HSE06 run on AuTa [P4/nmm] finished: energy of formation = -0.10 eV/atom
r²SCAN+rVV10 run on Al2YbCl8 [I41/acd] finished: energy of formation = -2.07 eV/atom
LDA run on ZrTiSnS6 [P3m1] (remark: doubtful: it includes the strain energy of another functional's geometry) finished: energy of formation = -1.19 eV/atom
PET-MAD-S 1.6 (machine-learned potential) run on BaSrCuGa [R3m] finished: energy of formation = -0.29 eV/atom
r2SCAN run on Rh2TlNa3O6 [C2/m] finished: energy of formation = -1.29 eV/atom
r²SCAN+rVV10 run on Sn2ScKCl8 [P-1] finished: energy of formation = -1.81 eV/atom
r²SCAN+U run on Fe5NiO8 [C2/m] finished: energy of formation = -1.62 eV/atom
r2SCAN run on BaMnAsF [P4/nmm] finished: energy of formation = -2.22 eV/atom
r2SCAN run on AgRu5Ta4 [C2/m] finished: energy of formation = -0.23 eV/atom
optB88-vdW run on SnNb2 [Cmmm] finished: energy of formation = 0.10 eV/atom
r2SCAN run on Sr3Bi2V3O14 [P-1] finished: energy of formation = -2.55 eV/atom
r²SCAN+U run on Fe3Li9O2F14 [P-1] finished: energy of formation = -2.83 eV/atom
r²SCAN+rVV10 run on ZnCsSb [I4/mmm] finished: energy of formation = -0.28 eV/atom
r²SCAN+D3(BJ)-ATM run on Sn2ScLa2 [Immm] finished: energy of formation = -0.81 eV/atom
HSE06 run on L12 Cu3Ag [Pm-3m] finished: energy of formation = 0.06 eV/atom
r²SCAN+rVV10 run on SnBi2Te4 [R-3m] finished: energy of formation = -0.27 eV/atom; vs measured: formation enthalpy -170.5 kJ/mol (298 K, EMF)